DFT results

| compound | symmetry | theory | result |
|---|---|---|---|
| Ge1 Pd4 Si1 | #123 | PET-OMat-S (machine-learned potential) | conventional cell volume 97.84 Å³; number of atoms in the cell 6 |
| Ba1 Ce1 Cs2 O4 | #82 | r²SCAN | conventional cell volume (Z = 2) 421.8 Å³ |
| Bi1 O64 Zr31 | #8 | r²SCAN | conventional cell volume 4370 Å³; number of atoms in the cell 384 |
| Hg1 Mo1 O4 | #15 | r2SCAN+D4 | conventional cell volume (24 atoms) 325.9 Å³ |
| LiCuGa2Se3S | P1 | PBEsol | conventional cell volume 169.7 Å³; number of formula units Z 1 |
| chalcopyrite ZnSiAs2 | I-42d | r2SCANh | conventional cell volume (Z = 4) 341.9 Å³; volume per atom 21.37 Å³ |
| Pt1 Ti2 Zn1 | #99 | MACE-MPA-0 (machine-learned potential) | conventional cell volume (Z = 1) 61.95 Å³ |
| Ga1 O2 Tl1 | #46 | PBEsol | conventional cell volume 247.7 Å³; number of atoms in the cell 16; volume per atom 15.48 Å³ |
| Fe3 Rh1 Sc2 | #194 | r²SCAN | conventional cell volume (12 atoms) 182.5 Å³ |
| wurtzite ZnS | - | Stillinger-Weber (force field) | conventional cell volume 79.00 Å³; number of atoms in the cell 4 |
| TaMo3 | Cmmm | LAK | conventional cell volume 135.3 Å³; number of atoms in the cell 8 |
| Bi2MgTe4 | R-3m | r2SCAN+rVV10 | conventional cell volume (hexagonal axes, Z = 3) 684.2 Å³ |
| Ir1 V5 | #65 | r²SCAN | conventional cell volume 158.9 Å³; number of atoms in the cell 12 |
| Al1 Ga1 Mg6 Pd2 | #25 | r²SCAN | conventional cell volume (10 atoms) 190.3 Å³ |
| Mg1 Sc2 Zn1 | #225 | HSE06 | conventional cell volume 332.9 Å³; number of formula units Z 4 |
| Cl5 Cs2 In1 | #107 | PBEsol | conventional cell volume 563.7 Å³; number of atoms in the cell 16 |